At the a learned potential, harmonic, at constant volume, on a structure that the potential relaxed and DFT didn't level, BNSO₃F₄ [P1, no. 1] shows a constant-volume heat capacity C_V at 298 K (MLIP, harmonic approximation) of 177 J/(mol K).
According to a learned potential, harmonic, at constant volume, without any electrons' part, on a structure that the potential relaxed and DFT didn't, HfZr5Zn4 [P4/mmm] has a constant-volume heat capacity C_V at 298 K (MLIP, harmonic approximation) of 238 J/(mol K).
According to a learned potential, harmonic, at constant volume, without any electrons' part, on a structure that the potential relaxed and DFT didn't, Sr₂ZnMoO₆ [I4/m, no. 87] has a constant-volume heat capacity C_V at 298 K (MLIP, harmonic approximation) of 200 J/(mol K).
According to a learned potential, harmonic, at constant volume, without any electrons' part, on a structure that the potential relaxed and DFT didn't, zirconium tin carbide MAX phase (Zr2SnC) [P6₃/mmc, no. 194] (element: C) has a constant-volume heat capacity C_V at 298 K (MLIP, harmonic approximation) of 84.4 J/(mol K).
According to PET-OMat, harmonic, at constant volume, on a structure that the potential relaxed and DFT didn't, Yb₂MoN₄ [Pnma, no. 62] has a constant-volume heat capacity C_V at 298 K (MLIP, harmonic approximation) of 133.7 J/(mol K).
At the PET-MAD, harmonic, at constant volume, on a structure that the potential relaxed and DFT didn't level, La₂Pd₂S₅ [P4₂/m, no. 84] shows a constant-volume heat capacity C_V at 298 K (MLIP, harmonic approximation) of 206.1 J/(mol K).
At the a learned potential, harmonic, at constant volume, on a structure that the potential relaxed and DFT didn't level, gallium vanadate (GaVO4) [C2/m, no. 12] shows a constant-volume heat capacity C_V at 298 K (MLIP, harmonic approximation) of 108.0 J/(mol K).
At the a learned potential, harmonic, at constant volume, without any electrons' part, on a structure that the potential relaxed and DFT didn't level, Nb₄V₂Si₅ [Ibam, no. 72] shows a constant-volume heat capacity C_V at 298 K (MLIP, harmonic approximation) of 236 J/(mol K).